## Li$_{2}$Eu$_{2}$Te$_{2}$HF (P2$_{1}$/m), 2 + 2 superlattice
DFT-PBEsol results
mean distance from F to its 4 nearest neighbours: 2.464 Å
mean distance from H to its 4 nearest neighbours: 2.434 Å